Simulation summary

## SrSn(PO4)2 (space group C2/c, No. 15), tin self-interstitial
r²SCAN with HSE06 band edges results
remark: further charges may be stable
(4+/2+) thermodynamic transition level above the valence band edge: 0.86 eV
(4+/2+) thermodynamic transition level below the conduction band edge: 4.97 eV
(2+/0) thermodynamic transition level above the valence band edge: 3.69 eV
(2+/0) thermodynamic transition level below the conduction band edge: 2.14 eV

## YNi3Si2 (space group Cmmm, No. 65)
PET-OMat-S (machine-learned potential) results
formation energy from the elements: -0.7 eV per atom

## Zn2Ga3Al3 (space group Immm, No. 71)
DFT-HSE06 results
computed electronic band gap: 0.0 eV

## Zn2CoO4 (space group P4_122, No. 91)
r²SCAN+U results
mean Bader basin volume V_Bader of Zn: 9.5 Å3
mean Bader basin volume V_Bader of Co: 6.7 Å3
mean Bader basin volume V_Bader of O: 11.2 Å3

## CaY2AlO (space group P4/mmm, No. 123)
DFT (LDA) results
formation energy from the elements: -1.6 eV per atom

## Mn3Pd4Ag (space group Pmmm, No. 47)
DFT-r2SCAN results
shear modulus G: 61.7 GPa
elastic modulus: 161 GPa
Poisson coefficient: 0.31
ρ: 9.60 g/cc
inverse volume compressibility: 140 GPa
universal anisotropy index A^U: 1.2

## Ag4P2S7 (space group C2/c, No. 15), lithium-for-silver substitution, 8f (0.24, 0.21, 0.66), growth conditions giving the lowest defect formation energy
r²SCAN with HSE06 band edges results
defect formation energy at mid-gap: 0.07 eV

## tephroite (manganese orthosilicate), element: O, face: (2 1 0)
r²SCAN+U results
energy to create one oxygen vacancy on a crystal facet: 4.55 eV

## Na5IO4Cl2 (space group Amm2)
DFT-r2SCAN results
distance to the convex hull: 94 meV atom⁻¹
E_coh: 3.23 eV per atom
ρ: 2.70 g/cc
formation energy per atom including spin-orbit coupling: -1.504 eV per atom

## NiPt2 (space group Cmcm, No. 63)
DFT-r2SCAN results
imaginary part of the interband dielectric function at 0.5 eV: 148
imaginary part of the interband dielectric function at 0.75 eV: 92
imaginary part of the interband dielectric function at 1 eV: 67
imaginary part of the interband dielectric function at 1.25 eV: 52
imaginary part of the interband dielectric function at 1.5 eV: 41
imaginary part of the interband dielectric function at 2 eV: 25

## ZnAl2Se2S2 (space group P-4, No. 81)
WC results
computed electronic band gap: 2.4 eV

## Sr2CaRh4As3 (space group P-4m2, No. 115)
DFT-r2SCAN results
optical absorption per unit volume of a small spherical particle in water between 400 and 700 nm: 17 μm²/μm³
optical absorption per unit volume of a small spherical particle in water between 700 and 1350 nm: 6.7 μm²/μm³